Compound & Symmetry & Method & Result \\
\hline
FeRh₅In₄ & #123 & DFT-r2SCAN & electrons per atom (filled shells, Fe 3d) 6.3; band centre from the Fermi level (filled shells, Fe 3d) -4.11 eV; electrons per atom (filled shells, Rh 4d) 8.5; band centre from the Fermi level (filled shells, Rh 4d) -2.59 eV; electrons per atom (filled shells, In 5s) 1.0; band centre from the Fermi level (filled shells, In 5s) -6.98 eV \\
La2Pt3Zn5 & Ibam & DFT-r2SCAN & electrons per atom (filled shells, La 5d) 2.4; band centre from the Fermi level (filled shells, La 5d) -2.58 eV; electrons per atom (filled shells, La 4f) 0.2; band centre from the Fermi level (filled shells, La 4f) -2.02 eV; electrons per atom (filled shells, Pt 5d) 9.2; band centre from the Fermi level (filled shells, Pt 5d) -3.35 eV \\
Rb₅Np₂F₁₂ & #2 & r2SCAN+U & electrons per atom (filled shells, Rb 4p) 6.0; band centre from the Fermi level (filled shells, Rb 4p) -11.44 eV; electrons per atom (filled shells, Np 6d) 1.1; band centre from the Fermi level (filled shells, Np 6d) -6.16 eV; electrons per atom (filled shells, Np 5f) 3.8; band centre from the Fermi level (filled shells, Np 5f) -1.49 eV \\
GdZnGe & #194 & DFT-r2SCAN & electrons per atom (filled shells, Ge 4s) 1.4; band centre from the Fermi level (filled shells, Ge 4s) -9.01 eV; electrons per atom (filled shells, Ge 4p) 3.5; band centre from the Fermi level (filled shells, Ge 4p) -2.73 eV \\
Y₄GaGeTe₂ & #10 & r2SCAN+rVV10 & electrons per atom (filled shells, Y 4d) 2.0; band centre from the Fermi level (filled shells, Y 4d) -2.23 eV; electrons per atom (filled shells, Ga 4s) 1.3; band centre from the Fermi level (filled shells, Ga 4s) -5.84 eV; electrons per atom (filled shells, Ga 4p) 2.5; band centre from the Fermi level (filled shells, Ga 4p) -0.92 eV \\
La₈FeGa₂ & #12 & DFT-r2SCAN & electrons per atom (filled shells, La 5d) 2.3; band centre from the Fermi level (filled shells, La 5d) -1.26 eV; electrons per atom (filled shells, La 4f) 0.1; band centre from the Fermi level (filled shells, La 4f) -0.86 eV; electrons per atom (filled shells, Fe 3d) 6.7; band centre from the Fermi level (filled shells, Fe 3d) -2.10 eV \\
Y₂Nb₄Zn₃C₃ & #15 & DFT-r2SCAN & electrons per atom (filled shells, Y 4d) 2.2; band centre from the Fermi level (filled shells, Y 4d) -2.46 eV; electrons per atom (filled shells, Nb 4d) 4.2; band centre from the Fermi level (filled shells, Nb 4d) -2.75 eV; electrons per atom (filled shells, Zn 3d) 9.9; band centre from the Fermi level (filled shells, Zn 3d) -7.04 eV \\
Ba₂Pd₃Sn₄Bi & #115 & DFT-r2SCAN & electrons per atom (filled shells, Sn 5p) 2.9; band centre from the Fermi level (filled shells, Sn 5p) -2.64 eV; electrons per atom (filled shells, Bi 6s) 1.8; band centre from the Fermi level (filled shells, Bi 6s) -11.39 eV; electrons per atom (filled shells, Bi 6p) 3.3; band centre from the Fermi level (filled shells, Bi 6p) -3.74 eV \\
BiIn₂Te₄ & #126 & r2SCAN+rVV10 & electrons per atom (filled shells, Bi 6s) 2.0; band centre from the valence band top (filled shells, Bi 6s) -10.49 eV; electrons per atom (filled shells, Bi 6p) 2.7; band centre from the valence band top (filled shells, Bi 6p) -2.61 eV; electrons per atom (filled shells, In 5s) 1.1; band centre from the valence band top (filled shells, In 5s) -5.76 eV \\
Ag₃InGa₈Se₁₄ & #8 & r2SCAN+rVV10 & electrons per atom (filled shells, Ag 4d) 9.8; band centre from the valence band top (filled shells, Ag 4d) -3.05 eV; electrons per atom (filled shells, In 5s) 1.9; band centre from the valence band top (filled shells, In 5s) -2.87 eV; electrons per atom (filled shells, In 5p) 0.8; electrons per atom (filled shells, Ga 4s) 1.0 \\
TiRhPd2 & P4/mmm & DFT-r2SCAN & electrons per atom (filled shells, Ti 3d) 2.7; band centre from the Fermi level (filled shells, Ti 3d) -2.43 eV; electrons per atom (filled shells, Rh 4d) 8.3; band centre from the Fermi level (filled shells, Rh 4d) -2.43 eV; electrons per atom (filled shells, Pd 4d) 9.2; band centre from the Fermi level (filled shells, Pd 4d) -3.36 eV \\
RuIr₃ & #139 & DFT-r2SCAN & electrons per atom (filled shells, Ru 4d) 7.2; band centre from the Fermi level (filled shells, Ru 4d) -3.29 eV; electrons per atom (filled shells, Ir 5d) 7.8; band centre from the Fermi level (filled shells, Ir 5d) -3.97 eV \\
Ba₄RhNBr₂ & #10 & r2SCAN+rVV10 & electrons per atom (filled shells, Br 4p) 5.7; band centre from the valence band top (filled shells, Br 4p) -4.36 eV \\
Ni₂BiAs & #57 & DFT-r2SCAN & electrons per atom (filled shells, Ni 3d) 8.9; band centre from the Fermi level (filled shells, Ni 3d) -2.07 eV; electrons per atom (filled shells, Bi 6s) 1.9; band centre from the Fermi level (filled shells, Bi 6s) -11.24 eV; electrons per atom (filled shells, Bi 6p) 3.3; band centre from the Fermi level (filled shells, Bi 6p) -3.72 eV \\
Y₃Sc₂Al₃O₁₂ & #230 & DFT-r2SCAN & electrons per atom (filled shells, Y 4d) 1.1; band centre from the valence band top (filled shells, Y 4d) -2.36 eV; electrons per atom (filled shells, Sc 3d) 1.2; band centre from the valence band top (filled shells, Sc 3d) -2.33 eV; electrons per atom (filled shells, Al 3p) 0.7; band centre from the valence band top (filled shells, Al 3p) -2.90 eV \\
CdSO4 & Cmcm & DFT-r2SCAN & electrons per atom (filled shells, Cd 4d) 10; band centre from the valence band top (filled shells, Cd 4d) -6.18 eV; electrons per atom (filled shells, S 3p) 1.2; band centre from the valence band top (filled shells, S 3p) -6.27 eV; electrons per atom (filled shells, O 2p) 5.0; band centre from the valence band top (filled shells, O 2p) -3.13 eV \\
Sc6Ge2PS3 & C2/m & DFT-r2SCAN & electrons per atom (filled shells, Sc 3d) 1.8; band centre from the Fermi level (filled shells, Sc 3d) -2.95 eV; electrons per atom (filled shells, Ge 4s) 1.4; band centre from the Fermi level (filled shells, Ge 4s) -8.53 eV; electrons per atom (filled shells, Ge 4p) 3.3; band centre from the Fermi level (filled shells, Ge 4p) -1.99 eV \\
Ba₂PdAg₃Sn₄ & #115 & DFT-r2SCAN & electrons per atom (filled shells, Ba 5p) 6.0; band centre from the Fermi level (filled shells, Ba 5p) -13.67 eV; electrons per atom (filled shells, Pd 4d) 9.4; band centre from the Fermi level (filled shells, Pd 4d) -2.90 eV; electrons per atom (filled shells, Ag 4d) 9.8; band centre from the Fermi level (filled shells, Ag 4d) -5.14 eV \\
Sc6Sb3TeSe2 & C2/m & DFT-r2SCAN & electrons per atom (filled shells, Sc 3d) 1.9; band centre from the Fermi level (filled shells, Sc 3d) -2.89 eV; electrons per atom (filled shells, Sb 5s) 1.6; band centre from the Fermi level (filled shells, Sb 5s) -10.04 eV; electrons per atom (filled shells, Sb 5p) 4.0; band centre from the Fermi level (filled shells, Sb 5p) -3.10 eV \\
CsMnPO3F3 & C2221 & r2SCAN+U & electrons per atom (filled shells, Cs 5p) 6.0; band centre from the valence band top (filled shells, Cs 5p) -6.61 eV; electrons per atom (filled shells, Mn 3d) 4.8; band centre from the valence band top (filled shells, Mn 3d) -3.63 eV; electrons per atom (filled shells, P 3p) 1.0; band centre from the valence band top (filled shells, P 3p) -6.05 eV \\
MgGa₂SiN₄ & #121 & DFT-r2SCAN & electrons per atom (filled shells, N 2p) 4.5; band centre from the valence band top (filled shells, N 2p) -2.51 eV \\
Tl₂CdSe₄ & #82 & r2SCAN+rVV10 & electrons per atom (filled shells, Tl 6s) 1.3; band centre from the valence band top (filled shells, Tl 6s) -6.25 eV; electrons per atom (filled shells, Tl 6p) 1.5; electrons per atom (filled shells, Cd 4d) 10; band centre from the valence band top (filled shells, Cd 4d) -7.96 eV; electrons per atom (filled shells, Se 4p) 4.6 \\
MgHf₅Zn₆ & #71 & DFT-r2SCAN & electrons per atom (filled shells, Hf 5d) 3.7; band centre from the Fermi level (filled shells, Hf 5d) -1.99 eV; electrons per atom (filled shells, Zn 3d) 9.9; band centre from the Fermi level (filled shells, Zn 3d) -7.45 eV \\
C₁₀H₁₂O₂S₄W & #2 & r2SCAN+rVV10 & electrons per atom (filled shells, W 5d) 4.8; band centre from the valence band top (filled shells, W 5d) -2.91 eV; electrons per atom (filled shells, H 1s) 0.6; band centre from the valence band top (filled shells, H 1s) -5.17 eV; electrons per atom (filled shells, C 2p) 2.8; band centre from the valence band top (filled shells, C 2p) -5.27 eV \\